Calculated properties

Task: estimate the r2SCAN + SOC result for Ag2S (silver sulfide) (space group Cmcm, No. 63).
Answer: Seebeck coefficient S of the undoped material at 900 K -332 uV/K

Task: estimate the HSE06 + SOC result for WGe2 (tungsten germanide) (space group I4/mmm, No. 139).
Answer: Seebeck coefficient S of the undoped material at 300 K -6 uV/K, Seebeck coefficient S of the undoped material at 600 K -13 uV/K and Seebeck coefficient S of the undoped material at 900 K -19 uV/K

Q: What does r2SCAN + SOC give for Cu2InGaTe4 (copper indium gallium telluride) (space group I-42m, No. 121) (remark: The undoped crystal's own electrons and holes change the coefficient by 10 μV/K or more up to 10¹⁸ per cm³ at 300 K, up to 10¹⁹ at 600 K and up to 10²⁰ at 900 K, and the second set's often at heavier doping and lower temperature too. Those values, of which some even have their sign reversed, hang on the gap, and on giving electrons and holes the same relaxation time. r2SCAN usually makes a gap too narrow. HSE06 gives these bands a gap of 0.62 eV)?
A: The Seebeck tensor component S_aa at 300 K without doping is -153 uV/K, the Seebeck tensor component S_aa at 600 K without doping is -115 uV/K, the Seebeck tensor component S_aa at 900 K without doping is -99 uV/K, the intrinsic Seebeck coefficient along the c axis at 300 K is -106 uV/K, the intrinsic Seebeck coefficient along the c axis at 600 K is -75 uV/K and the intrinsic Seebeck coefficient along the c axis at 900 K is -63 uV/K.

Task: estimate the HSE06 result for TlErSe2 (thallium erbium selenide) (space group R-3m, No. 166).
Answer: Seebeck tensor component S_aa at 900 K without doping 164 uV/K and intrinsic Seebeck coefficient along the c axis at 900 K 576 uV/K

Q: What does r2SCAN + SOC give for RbInTe2 (space group I4/mcm)?
A: The Seebeck coefficient S of the undoped material at 600 K is -580 uV/K and the Seebeck coefficient S of the undoped material at 900 K is -408 uV/K.

Task: estimate the r2SCAN + SOC result for IrSbAs (space group P21/c) (remark: The undoped crystal's own electrons and holes change the coefficient by 10 μV/K or more up to 10¹⁸ per cm³ at 900 K, and the second set's often at heavier doping and lower temperature too. Those values hang on the gap, and on giving electrons and holes the same relaxation time. r2SCAN usually makes a gap too narrow. HSE06 gives these bands a gap of 1.22 eV).
Answer: S (undoped, highest-σ direction, 600 K) 410 uV/K, S (undoped, highest-σ direction, 900 K) 283 uV/K, thermopower S at 600 K (undoped, direction of second-highest electrical conductivity) 143 uV/K, thermopower S at 900 K (undoped, direction of second-highest electrical conductivity) 145 uV/K, intrinsic Seebeck coefficient along the least conductive principal axis at 600 K 35 uV/K and intrinsic Seebeck coefficient along the least conductive principal axis at 900 K 18 uV/K

Q: What does r2SCAN + SOC give for CaBi2 (space group Cmcm) (remark: The undoped crystal's own electrons and holes change the coefficient by 10 μV/K or more up to 10²¹ per cm³ at 300 K, up to 10²¹ at 600 K and up to 10²¹ at 900 K, and the second set's often at heavier doping and lower temperature too. Those values, of which some even have their sign reversed, hang on the overlap, and on giving electrons and holes the same relaxation time. r2SCAN can close a real gap)?
A: The Seebeck tensor component S_aa at 300 K without doping is -20 uV/K, the Seebeck tensor component S_aa at 600 K without doping is -32 uV/K, the Seebeck tensor component S_aa at 900 K without doping is -39 uV/K, the intrinsic Seebeck coefficient along the b axis at 600 K is 15 uV/K and the intrinsic Seebeck coefficient along the b axis at 900 K is 17 uV/K.

Task: estimate the r2SCAN + SOC result for ScSiTe3 (space group P-31m, No. 162) (remark: The undoped crystal's own electrons and holes change the coefficient by 10 μV/K or more up to 10¹⁸ per cm³ at 600 K and up to 10¹⁹ at 900 K, and the second set's often at heavier doping and lower temperature too. Those values hang on the gap, and on giving electrons and holes the same relaxation time. r2SCAN usually makes a gap too narrow. HSE06 gives these bands a gap of 0.97 eV).
Answer: Seebeck coefficient S of the undoped material at 300 K 255 uV/K, Seebeck coefficient S of the undoped material at 600 K 120 uV/K and Seebeck coefficient S of the undoped material at 900 K 73 uV/K

Q: What does HSE06 + SOC give for BaCu2SiTe4 (space group I222, No. 23)?
A: The Seebeck tensor component S_aa at 300 K without doping is -631 uV/K, the Seebeck tensor component S_aa at 600 K without doping is -335 uV/K, the Seebeck tensor component S_aa at 900 K without doping is -236 uV/K, the intrinsic Seebeck coefficient along the b axis at 300 K is 258 uV/K, the intrinsic Seebeck coefficient along the b axis at 600 K is 152 uV/K and the intrinsic Seebeck coefficient along the b axis at 900 K is 108 uV/K.

Q: What does r2SCAN + SOC give for PbS (space group Cmcm) (remark: The undoped crystal's own electrons and holes change the coefficient by 10 μV/K or more up to 10¹⁸ per cm³ at 900 K, and the second set's often at heavier doping and lower temperature too. Those values hang on the gap, and on giving electrons and holes the same relaxation time. r2SCAN usually makes a gap too narrow. HSE06 gives these bands a gap of 1.29 eV)?
A: The Seebeck coefficient S of the undoped material at 600 K is -2 uV/K and the Seebeck coefficient S of the undoped material at 900 K is -42 uV/K.

Task: estimate the HSE06 + SOC result for Ba4As2S (space group I-42d, No. 122).
Answer: Seebeck tensor component S_aa at 900 K without doping -324 uV/K and intrinsic Seebeck coefficient along the c axis at 900 K -504 uV/K

Task: estimate the r2SCAN + SOC result for Cu2ZnSnS4 (copper zinc tin sulfide) (space group P-42c, No. 112) (remark: The undoped crystal's own electrons and holes change the coefficient by 10 μV/K or more up to 10¹⁸ per cm³ at 600 K and up to 10¹⁹ at 900 K, and the second set's often at heavier doping and lower temperature too. Those values, of which some even have their sign reversed, hang on the gap, and on giving electrons and holes the same relaxation time. r2SCAN usually makes a gap too narrow. HSE06 gives these bands a gap of 1.28 eV).
Answer: Seebeck coefficient S of the undoped material at 300 K -543 uV/K, Seebeck coefficient S of the undoped material at 600 K -256 uV/K and Seebeck coefficient S of the undoped material at 900 K -169 uV/K

Task: estimate the HSE06 + SOC result for PtAs2 (platinum arsenide) (space group Pa-3, No. 205).
Answer: Seebeck coefficient S of the undoped material at 600 K -29 uV/K and Seebeck coefficient S of the undoped material at 900 K 6 uV/K

Task: estimate the r2SCAN + SOC result for AgZn2GaSe4 (silver zinc gallium selenide) (space group I-42m, No. 121).
Answer: Seebeck tensor component S_aa at 900 K without doping -520 uV/K and intrinsic Seebeck coefficient along the c axis at 900 K -517 uV/K

Task: estimate the HSE06 + SOC result for BaZn2Sb2 (space group Pnma).
Answer: intrinsic Seebeck coefficient along the c axis at 300 K 9 uV/K, intrinsic Seebeck coefficient along the c axis at 600 K 25 uV/K and intrinsic Seebeck coefficient along the c axis at 900 K 40 uV/K

Q: What does r2SCAN + SOC give for CuScTe2 (copper scandium telluride) (space group C2/m, No. 12) (remark: The undoped crystal's own electrons and holes change the coefficient by 10 μV/K or more up to 10¹⁸ per cm³ at 300 K, up to 10¹⁹ at 600 K and up to 10²⁰ at 900 K, and the second set's often at heavier doping and lower temperature too. Those values hang on the gap, and on giving electrons and holes the same relaxation time. r2SCAN usually makes a gap too narrow. HSE06 gives these bands a gap of 0.48 eV)?
A: The intrinsic Seebeck coefficient along the least conductive principal axis at 300 K is 65 uV/K, the intrinsic Seebeck coefficient along the least conductive principal axis at 600 K is 50 uV/K and the intrinsic Seebeck coefficient along the least conductive principal axis at 900 K is 159 uV/K.

Task: estimate the r2SCAN + SOC result for ZnIn2Se3S (space group P1, No. 1).
Answer: Seebeck coefficient S of the undoped material at 900 K -561 uV/K

Q: What does r2SCAN + SOC give for ScWN3 (scandium tungsten nitride) (space group R3c, No. 161)?
A: The Seebeck tensor component S_aa at 900 K without doping is -604 uV/K and the intrinsic Seebeck coefficient along the c axis at 900 K is -316 uV/K.

Q: What does HSE06 + SOC give for TlNbOBr4 (space group C2)?
A: The S (undoped, highest-σ direction, 900 K) is 177 uV/K, the thermopower S at 900 K (undoped, direction of second-highest electrical conductivity) is -163 uV/K and the intrinsic Seebeck coefficient along the least conductive principal axis at 900 K is 1017 uV/K.

Q: What does HSE06 + SOC give for Ca3SbAs (space group Pmmn, No. 59)?
A: The Seebeck tensor component S_aa at 600 K without doping is -737 uV/K, the Seebeck tensor component S_aa at 900 K without doping is -493 uV/K, the intrinsic Seebeck coefficient along the b axis at 600 K is 787 uV/K, the intrinsic Seebeck coefficient along the b axis at 900 K is 555 uV/K, the intrinsic Seebeck coefficient along the c axis at 600 K is -810 uV/K and the intrinsic Seebeck coefficient along the c axis at 900 K is -720 uV/K.

Q: What does HSE06 + SOC give for IrPTe (space group Pbca)?
A: The Seebeck tensor component S_aa at 900 K without doping is 95 uV/K, the intrinsic Seebeck coefficient along the b axis at 900 K is 16 uV/K and the intrinsic Seebeck coefficient along the c axis at 900 K is -284 uV/K.

Q: What does HSE06 + SOC give for Cd2P3Cl (space group C2/c, No. 15)?
A: The S (undoped, highest-σ direction, 900 K) is -214 uV/K, the thermopower S at 900 K (undoped, direction of second-highest electrical conductivity) is -674 uV/K and the intrinsic Seebeck coefficient along the least conductive principal axis at 900 K is -281 uV/K.

Q: What does HSE06 + SOC give for CaAg2SiTe4 (space group I-42m, No. 121)?
A: The Seebeck tensor component S_aa at 900 K without doping is 126 uV/K and the intrinsic Seebeck coefficient along the c axis at 900 K is 189 uV/K.

Task: estimate the HSE06 + SOC result for BaCaSi (barium calcium silicide) (space group Pnma, No. 62).
Answer: Seebeck tensor component S_aa at 600 K without doping -79 uV/K, intrinsic Seebeck coefficient along the b axis at 600 K -382 uV/K, intrinsic Seebeck coefficient along the b axis at 900 K -275 uV/K, intrinsic Seebeck coefficient along the c axis at 600 K -454 uV/K and intrinsic Seebeck coefficient along the c axis at 900 K -311 uV/K